First-principles data

The (100) face of Cd3Te2S (space group Imm2) (against: TiO2) was studied in band alignment (HSE06, as a correction to r2SCAN+rVV10), where its CBO with respect to rutile TiO2 (HSE06, lowest-energy surface) equals 0.49 eV, its HSE06 hole injection barrier from rutile TiO2 equals -2.46 eV and its limiting carrier injection barrier from rutile TiO2 (HSE06) equals -2.46 eV.